Calculated properties

[DFT (r2SCAN)] Li2LaNpO2Te2 (P4mm): cohesive energy = 5.08 eV/atom, density = 6.66 g/cm³, formation energy with spin-orbit coupling = -2.340 eV/atom